Calculated properties

Within HSE12s, WAl (P-1) (fixed WPt cell) is found to have a density of states within about 0.4 eV of the Fermi energy of 0.394 states/eV per atom.
Within AM05, AlB2-type TaB2 (P6/mmm) is found to have a density of states within about 0.4 eV of the Fermi energy of 0.325 states/eV per atom.
CaIr2RhAl4 (R-3m) was studied in HSE12, where its density of states within about 0.4 eV of the Fermi energy equals 0.116 states/eV per atom.
Within DFT-HSE06, Hf3Ti3MoW2Cu3 (Imm2) is found to have a density of states within about 0.4 eV of the Fermi energy of 0.585 states/eV per atom and a mixing enthalpy with respect to F-43m HfTiMoCu and F-43m HfTiWCu of -1.438 meV/atom.
Within vdW-DF-C09, Ru2Ni (Pnma) (on the lattice of Co2Ni) is found to have a density of states within about 0.4 eV of the Fermi energy of 0.936 states/eV per atom.
NbTe2 (P-6m2) was studied in DFT (LDA), where its density of states within about 0.4 eV of the Fermi energy equals 0.793 states/eV per atom.
SrCdCu4O6 (Pmm2) (+3.6% biaxial strain in the (001) plane) was studied in rMS-RPBEl, where its density of states within about 0.4 eV of the Fermi energy equals 0.307 states/eV per atom.
Within DFT-PBEsol, a Mo_Ir center in CuAu-type NbIr (1/16 substitution) is found to have a density of states within about 0.4 eV of the Fermi energy of 0.838 states/eV per atom.
TiVRh2 (P4/mmm) was studied in DFT (LDA), where its density of states within about 0.4 eV of the Fermi energy equals 1.295 states/eV per atom.
Within v2-sregTM, a Ti_W⁰ center in Ti2WTa2C5 (R3m) (simulation box of 40 atoms) is found to have a density of states within about 0.4 eV of the Fermi energy of 0.271 states/eV per atom.
Within DFT-r2SCAN, MnFe2Ni3 (P4/nmm) (remark: doubtful: it relaxed to a cell whose proportions differ from the given one's by over 8%) is found to have a density of states within about 0.4 eV of the Fermi energy of 0.647 states/eV per atom, a spin polarisation of the electronic states near the Fermi level of -55.51 % and a maximum local spin moment of 3.653 Bohr magnetons.
Within rVV10, ZrNb2MoS8 (P3m1) is found to have a density of states within about 0.4 eV of the Fermi energy of 0.425 states/eV per atom, a spin polarisation of the electronic states near the Fermi level of -7.78 % and a maximum local spin moment of 0.299 Bohr magnetons.